DFT results

Mg3NF3 [Pm-3m, no. 221]; PBEsol; cell volume (Z = 1): 75.03 Å³
BaLa9As8SeS [Pmmm, no. 47]; r²SCAN+rVV10; volume of the unit cell (Z = 2): 1182 Å³
CrFeAl [I4mm, no. 107]; SevenNet-l3i5 (machine-learned potential) (remark: doubtful: it relaxed to a cell whose proportions differ from the given one's by over 8%); volume of the conventional unit cell: 71.79 Å³; number of formula units Z: 2; volume per atom: 11.96 Å³
Mn2CoAs [I41/amd]; r2SCAN; volume of the unit cell (Z = 8): 453.1 Å³
Sr2SiO4 [Fddd, no. 70]; rigid-ion Morse (force field); unit cell volume: 875.3 Å³; number of formula units Z: 8
Ga7AlSb8 [F-43m, no. 216]; r²SCAN+rVV10; cell volume: 1826 Å³; number of formula units Z: 4; volume per atom: 28.53 Å³
ScAlPAs [P3m1, no. 156]; MACE-MPA-0 (machine-learned potential); conventional cell volume (8 atoms): 199.3 Å³
Pt3Cu5 [R-3m, no. 166]; optB88-vdW; unit-cell volume (hexagonal axes): 327.0 Å³; number of atoms in the cell: 24
TiHfSe4 [Imma, no. 74]; PBEsol; unit cell volume: 549.5 Å³; number of atoms in the cell: 24
rhombohedral CsPbF3; r2SCAN; cell volume V (hexagonal axes): 663.0 Å³; number of formula units Z: 6
TiRu4Al3 [P4/mmm, no. 123]; MS0; conventional cell volume: 108.2 Å³; number of atoms in the cell: 8
Cs2Ta2Te3Se3 [C2]; r²SCAN+rVV10; unit cell volume: 664.0 Å³; number of formula units Z: 2